First-principles data

orthorhombic CrTaB2 [Amm2, no. 38] | DFT-r2SCAN | intensity reflection coefficient at 450 nm: 45 % | intensity reflection coefficient at 550 nm: 50 % | intensity reflection coefficient at 633 nm: 50 % | intensity reflection coefficient at 650 nm: 51 %
hexagonal Cd3MgB8 [P6/mmm, no. 191] | BEEF-vdW | mean atomic volume: 10.9 Å³/atom
Sc4O5 [I4/m] | DFT-r2SCAN (remark: metallic, and in good metals electrons carry most of the heat) | Wiedemann–Franz electronic thermal conductivity at 300 K: 24 W m-1 K-1 | Pugh's ratio B/G: 1.65 | longitudinal sound velocity: 8.65 km/s | sound velocity vT (shear mode): 5.01 km/s | Debye velocity: 5.56 km/s | Debye temperature θD: 731 K | lower limit of lattice thermal conductivity: 2.0 W m-1 K-1
monoclinic CrInBi2O6(0 1 0) slab [P2_1/c, no. 14], terminated by O over O and BiO, from the bulk band edges | r2SCAN+U | E_vac − E_VBM: 5.42 eV